Task: estimate the r²SCAN result for Sc2GaSi2 [P4/mbm].
Answer: shear modulus 65.1 GPa, Young's modulus 160 GPa, Poisson ratio 0.23, density 4.14 g/cm³, hydrostatic bulk modulus 98.4 GPa and universal anisotropy index 0.50

Q: What does HSE06 give for Ag vacancy in Ag2ZnIn2S5 [Cm] (site 2a at 0.21 0 0.21)?
A: The transition level above valence band (0/-1) is 0.11 eV and the transition level below conduction band (0/-1) is 1.13 eV.

Q: What does r²SCAN+rVV10 give for BaYTe2F [P4/mmm]?
A: The electrons per atom (filled shells, Te 5p) is 5.0, the band centre from the valence band top (filled shells, Te 5p) is -1.81 eV, the electrons per atom (filled shells, F 2p) is 5.6 and the band centre from the valence band top (filled shells, F 2p) is -5.98 eV.

Task: estimate the r²SCAN result for CdSiSb2 [I-42d].
Answer: band gap's slope at 300 K -0.40 meV/K, band gap's zero point shift -52 meV, band gap's shift at 300 K -139 meV, band gap's change from 0 to 300 K -87 meV and mean electronic permittivity 14.60